First-principles data

optB88-vdW gives HfSnTe4 in P-3m1 a unit cell volume of 199.7 Å³ and a number of atoms in the cell of 6.
BEEF-vdW predicts that Sc3ZnAl2 in P4/mmm has a unit cell volume of 114.6 Å³ and a number of atoms in the cell of 6.
r2SCAN+rVV10 predicts that 1T-Gd2CCl2 in P-3m1 has a unit cell volume (Z = 1) of 112.2 Å³ and a volume per atom of 22.45 Å³.
PET-MAD-S 1.6+D3(BJ) (machine-learned potential) gives Li2TeI6 in R-3 a unit cell volume (hexagonal axes) of 929.5 Å³ and a number of atoms in the cell of 27.